crystal & symmetry & system & functional & result \\
\hline
titanium vanadium telluride TiV$_3$Te$_8$ & R$\bar{3}$m, no. 166 & - & HSE06 hybrid DFT & theoretical E$_{gap}$ 0.00 eV \\
PtSe$_2$ (platinum(IV) selenide) & R$\bar{3}$m, no. 166 & for T = 600 K & r2SCAN+rVV10 & median phonon group velocity (heat-carrying modes, κ$_{max}$ direction) 2.1 km s⁻¹; median phonon scattering time for heat-carrying modes in the direction of best heat conduction 16 ps \\